When trigonal TiSi2C3 [P3m1, #156] (under 5 GPa) is calculated with PET-OMAD-S (machine-learned potential), the lattice thermal conductivity at 300 K, averaged over x, y and z is 125.7 W/(m K), the 300 K lattice thermal conductivity (LTC) transverse to the c axis is 157.1 W/(m K), the phonon thermal conductivity along the c-axis at 300 K is 62.82 W/(m K) and the directionally averaged lattice thermal conductivity at 300 K without isotope scattering is 142.3 W/(m K).